Simulation summary

[r2SCAN+rVV10] Ta2MoSeS5 in Cm, #8: V/N = 19.4 Å³ per atom
[MGGAC] LuAl2Ga2N5 in R3m, #160: calculated band gap = 2.96 eV
[r2SCAN+U] CsTlNpBr6 in P-31c, #163: ΔE_hull = 55 meV atom⁻¹, density = 4.64 g/cm3
[r2SCAN+rVV10 with HSE06 band edges] zirconium carbide (100)/1L-GaSe (remark: this method failed a lab check: a barrier's change between two contacts, against spectra): n-type Schottky barrier = 0.490 eV, p-type Schottky barrier = 2.50 eV
[r2SCAN+rVV10] melt-quenched amorphous Ta2O5-HfO2-ZrO2 (molar ratio 27.4:40.8:31.8) (remark: a learned potential made the glass): density = 7.798 g/cm3, Young's modulus (Y) = 121.041 GPa, cation coordination number (mean) = 6.217, bond length (mean) = 2.059 Å, formation energy per atom = -3.383 eV/atom
[r²SCAN] CaRh4Ge2 in P42/mnm: B_0 = 166 GPa
[r2SCAN+rVV10] tantalum ditelluride (TaTe2) in C2/m, #12: imaginary part of the interband dielectric function at 3 eV = 11, imaginary part of the interband dielectric function at 5 eV = 12
[r²SCAN] CeAgGe in P63mc, #186: mean Bader charge on cerium atoms = 1.51 e, mean Bader charge on silver atoms = -0.56 e, mean Bader charge on germanium atoms = -0.95 e
[r2SCAN+rVV10 with HSE06 band edges] rhombohedral RbNdO2(10-14)/cubic indium arsenide (110) (remark: 4f levels left out): hole barrier from RbNdO2 into InAs = -1.16 eV, electron barrier from InAs into RbNdO2 = 3.34 eV
[r2SCAN+SOC] Na6WP4 in P63mc (remark: The undoped crystal's own electrons and holes change the coefficient by 10 μV/K or more up to 10¹⁸ per cm³ at 900 K, and the second set's often at heavier doping and lower temperature too. Those values hang on the gap, and on giving electrons and holes the same relaxation time. r2SCAN usually makes a gap too narrow. HSE06 gives these bands a gap of 1.80 eV): conductivity-to-relaxation-time ratio (undoped, a direction, 900 K) = 0.0012 ×10¹⁸ per Ω m s, σ_cc/τ at zero doping and T = 900 K = 0.0032 ×10¹⁸ per Ω m s
[r²SCAN] Ru2B3/AlGaN2(000-1) Schottky junction: interfacial energy σ = 1.41 J/m2
[r²SCAN] PtAgTlH6 in P312: electron density-of-states effective mass = 0.55 m_e, conduction band effective density of states N_c at 300 K = 1e+19 cm^-3, energy difference between the first and second conduction bands = 3.64 eV, effective mass of holes = 0.65 m_e, hole density-of-states effective mass = 2.5 m_e, N_v at 300 K = 9.7e+19 cm^-3